Calculated properties

Compound  Space group  System  Method  Result
SrLa3O4Se3  Amm2  -  DFT-r2SCAN  colour CIELAB (L*) 63; colour CIELAB (a*) -2; colour CIELAB (b*) 7; colour CIELAB (C*) 7
BaMgSi  P4/nmm  holes  HSE06+SOC  Seebeck coefficient at 600 K (doping 1e+18 per cm³) 23 μV/K; Seebeck coefficient at 600 K (doping 1e+19 per cm³) 24 μV/K; Seebeck coefficient at 600 K (doping 1e+20 per cm³) 32 μV/K; Seebeck coefficient at 600 K (doping 1e+21 per cm³) 36 μV/K